Cu₉In₄ with zinc occupying 11 out of 36 copper sites and antimony occupying 6 out of 16 indium sites; r2SCAN (remark: it fails the test of stability); relative volume of formation: -6.06 %; ΔHf: 0.0499 eV/atom; energy above the convex hull of competing phases: 0.1628 eV/atom
Cr₅Rh (space group P4/mmm, tetragonal); PBEsol+DMFT; electronic heat capacity coefficient: 25.380 mJ/(mol K²)
nickel sulphate (NiSO4) (space group Pmn2₁, orthorhombic); r2SCAN+U; vibrational entropy at 50 K: 4.2 J/(mol K); vibrational entropy at 100 K: 20.4 J/(mol K); vibrational entropy at 200 K: 60.0 J/(mol K); vibrational entropy at 298 K: 94.2 J/(mol K); vibrational entropy at 600 K: 174.0 J/(mol K); vibrational entropy at 1000 K: 243.0 J/(mol K); vs experiment: NiSO4 (Cmcm): standard entropy = 92 J/(mol K) (298 K)
amorphous titanium-copper-boron (57 at.% Ti, 33 at.% Cu and 10 at.% B); r2SCAN (remark: a learned potential made the glass); total DOS at the Fermi level: 0.89 per eV per atom; unrenormalised electronic heat capacity coefficient: 2.5 ×10⁻⁴ k_B/K per atom
Sc2BiP (space group R-3m); r2SCAN; distance to the convex hull: 46 meV/atom; crystal binding energy relative to isolated atoms: 4.66 eV per atom; D(EF): 0.27 per eV per atom; band value of the electronic specific heat coefficient: 2.60 mJ/(mol K²); ρ: 6.07 g/cc; formation energy per atom including spin-orbit coupling: -1.222 eV per atom
amorphous IGTO (In:Ga:Sn = 47:30:23); r2SCAN+rVV10 (remark: a learned potential made the glass); vibrational entropy at 300 K: 2.50 k_B per atom; ZPE: 65.5 meV/atom
LaPdAu₂ (space group Pmmn, orthorhombic); r2SCAN; distance to the convex hull: 69 meV/atom; crystal binding energy relative to isolated atoms: 4.46 eV per atom; D(EF): 0.34 per eV per atom; band value of the electronic specific heat coefficient: 3.24 mJ/(mol K²); ρ: 12.71 g/cc; formation energy per atom including spin-orbit coupling: -0.746 eV per atom
anatase titanium(IV) oxide (TiO2) (space group I4₁/amd, tetragonal); r2SCAN; entropy at 298.15 K: 49.68 J/(mol K); vs experiment: standard entropy = 49.92 J/(mol K) (anatase, 298 K)